formula, symmetry, method, result
NiSbO₄, No. 109, r2SCAN+U, zz component of the Ni electric-field-gradient tensor in its principal axis system -1.90 ×10²¹ V/m²; ηQ(Ni) 0.23; absolute value of the nuclear quadrupole coupling constant of nickel 7.44 MHz; highest ν_NQR(Ni) 3.75 MHz; zz component of the Sb electric-field-gradient tensor in its principal axis system -7.65 ×10²¹ V/m²; ηQ(Sb) 0.62
HgCdNiF6, P-31c, r2SCAN+U, zz component of the Cd electric-field-gradient tensor in its principal axis system 3.53 ×10²¹ V/m²; ηQ(Cd) 0.00; ηQ(Ni) 0.00
Hf₄ZnInC₂, No. 187, r²SCAN, zz component of the Zn electric-field-gradient tensor in its principal axis system -13.0 ×10²¹ V/m²; ηQ(Zn) 0.00; absolute value of the nuclear quadrupole coupling constant of zinc 38.5 MHz; highest ν_NQR(Zn) 11.5 MHz; zz component of the In electric-field-gradient tensor in its principal axis system -25.4 ×10²¹ V/m²; ηQ(In) 0.00
Am₆WO₁₂, No. 148, r²SCAN, zz component of the W electric-field-gradient tensor in its principal axis system 16.4 ×10²¹ V/m²; ηQ(W) 0.00
MgRh₄Sn₂, No. 166, r²SCAN, zz component of the Mg electric-field-gradient tensor in its principal axis system 0.03 ×10²¹ V/m²; zz component of the Sn electric-field-gradient tensor in its principal axis system 1.09 ×10²¹ V/m²; ηQ(Sn) 0.00
PbCr₃S₅, No. 12, r²SCAN, zz component of the Pb electric-field-gradient tensor in its principal axis system -63.2 ×10²¹ V/m²; ηQ(Pb) 0.31
Y₃Co₄Si₄, No. 217, r²SCAN, zz component of the Y electric-field-gradient tensor in its principal axis system -18.2 ×10²¹ V/m²; ηQ(Y) 0.00; zz component of the Co electric-field-gradient tensor in its principal axis system -0.14 ×10²¹ V/m²; ηQ(Co) 0.00; absolute value of the nuclear quadrupole coupling constant of cobalt 1.41 MHz; highest ν_NQR(Co) 0.303 MHz
BaFeSn₂F₈, No. 2, r2SCAN+U, zz component of the Sn electric-field-gradient tensor in its principal axis system -20.6 ×10²¹ V/m²; ηQ(Sn) 0.23
YRh₂Zn, No. 123, r²SCAN, zz component of the Y electric-field-gradient tensor in its principal axis system 1.87 ×10²¹ V/m²; ηQ(Y) 0.00; zz component of the Rh electric-field-gradient tensor in its principal axis system -8.02 ×10²¹ V/m²; ηQ(Rh) 0.01; zz component of the Zn electric-field-gradient tensor in its principal axis system -1.25 ×10²¹ V/m²; ηQ(Zn) 0.00
CeHf₇O₁₆, No. 2, r²SCAN, zz component of the Ce electric-field-gradient tensor in its principal axis system 11.6 ×10²¹ V/m²; ηQ(Ce) 0.52
YSc₂GeC, No. 123, r²SCAN, zz component of the Ge electric-field-gradient tensor in its principal axis system 5.08 ×10²¹ V/m²; ηQ(Ge) 0.00; absolute value of the nuclear quadrupole coupling constant of germanium 24.1 MHz; highest ν_NQR(Ge) 4.01 MHz; zz component of the C electric-field-gradient tensor in its principal axis system 0.20 ×10²¹ V/m²; ηQ(C) 0.00
V₂Fe₃Si, No. 194, r²SCAN, zz component of the Si electric-field-gradient tensor in its principal axis system -3.55 ×10²¹ V/m²; ηQ(Si) 0.00